Simulation summary

SiTe [Cmc21] by DFT (LDA) (remark: doubtful: it relaxed to a cell whose proportions differ from the given one's by over 8%) -> conventional cell volume (Z = 4) 210.9 Å³
MoSeTe [P63mc] by rev-vdW-DF2 -> unit cell volume (Z = 2) 137.6 Å³
Sc2NaAgTe4 [Ima2] by DFT-PBEsol -> cell volume V (Z = 4) 850.3 Å³
β-boron trioxide [Cmc2₁, #36] by DFT-HSE06 -> unit cell volume (20 atoms) 148.6 Å³, volume per atom 7.430 Å³
Mn5Ga2Si [Cmcm] by DFT-r2SCAN -> unit cell volume (Z = 4) 449.6 Å³
tetragonal sodium thiophosphate by r2SCAN+rVV10 -> conventional cell volume (16 atoms) 332.8 Å³
Lu3AlO6 [R-3] by DFT-PBEsol -> cell volume V (hexagonal axes) 736.2 Å³, number of atoms in the cell 60
Ga₂CrO₅ [P1̄, #2] by r2SCAN+U -> unit-cell volume (Z = 4) 342.7 Å³, volume per atom 10.71 Å³
PbSi5CGe5 [P3m1] by DFT-PBEsol -> unit-cell volume (12 atoms) 248.3 Å³, volume per atom 20.69 Å³
SrMg₄InPd₂ [Immm, #71] by DFT-PBEsol -> volume of the unit cell 358.6 Å³, number of formula units Z 2
Ca3Zn6As3BiP2 [P31m] by PET-OMAD-S+D3(BJ) (machine-learned potential) -> cell volume V 296.5 Å³, number of formula units Z 1
Pb5SnS5Se [Pm] by PET-OMat-S (machine-learned potential) -> unit cell volume 328.0 Å³, number of formula units Z 1, volume per atom 27.34 Å³
Y₂In₃N₅ [Immm, #71] by DFT-PBE -> volume of the unit cell (20 atoms) 278.5 Å³
WNi₂Al [Fm3̄m, #225] by PET-OMat-S (machine-learned potential) -> volume of the unit cell 206.0 Å³, number of formula units Z 4
Ta₂TiVC₄ [P2/m, #10] by DFT-PBEsol -> unit-cell volume 81.72 Å³, number of formula units Z 1
YO(OH) [P63mc] by r2SCAN+rVV10 -> unit cell volume (Z = 2) 84.80 Å³
Ba2BiNbO6 [R-3] by DFT-HSE06 -> unit-cell volume (hexagonal axes, Z = 3) 469.2 Å³
PTO [P2₁/m, #11] by DFT-PBEsol -> unit cell volume 151.8 Å³, number of formula units Z 2
YNiB₄ [Pbam, #55] by DFT-r2SCAN -> conventional cell volume 230.6 Å³, number of atoms in the cell 24, volume per atom 9.610 Å³
cubic perovskite BaNbO3 [Pm-3m] by DFT-PBEsol -> conventional cell volume 67.59 Å³, number of formula units Z 1, volume per atom 13.52 Å³
ordered Zr₀.₂₅Ti₀.₇₅Si [Pmmm, #47] by DFT-PBEsol -> volume of the unit cell 119.8 Å³, number of atoms in the cell 8
CsTbCdTe3 [Cmcm] by DFT-PBE -> cell volume 944.4 Å³, number of formula units Z 4
PbGa₂ZrO₆ [R32, #155] by MACE-MPA-0 (machine-learned potential) -> volume of the unit cell (hexagonal axes, 30 atoms) 354.1 Å³, volume per atom 11.80 Å³
CoPt₂Cu₂ [P3̄m1, #164] by DFT-r2SCAN -> conventional cell volume 66.29 Å³, number of atoms in the cell 5
Ta6PdRhPt4 [I4/mmm] by HISS -> cell volume 379.3 Å³, number of formula units Z 2
K₂GeF₄ [Cmcm, #63] by DFT-r2SCAN -> cell volume 524.2 Å³, number of atoms in the cell 28, volume per atom 18.72 Å³
Li₂TaNbO₆ [R3, #146] by DFT-PBE -> unit-cell volume (hexagonal axes, 30 atoms) 325.2 Å³
InGaNAs [R3m, #160] by DFT-PBEsol -> conventional cell volume (hexagonal axes, Z = 3) 223.6 Å³, volume per atom 18.63 Å³
CsRbSe6 [P1] by DFT-HSE06 -> cell volume 586.6 Å³, number of atoms in the cell 16
Ruddlesden–Popper NaLaTiO₄ by DFT-r2SCAN -> conventional cell volume 185.1 Å³, number of formula units Z 2
Na₂Al₂Se₃S [P1, #1] by DFT-r2SCAN -> conventional cell volume 196.5 Å³, number of atoms in the cell 8
NiCo₂Si₆ [P3̄m1, #164] by DFT-r2SCAN -> volume of the unit cell 113.3 Å³, number of formula units Z 1, volume per atom 12.59 Å³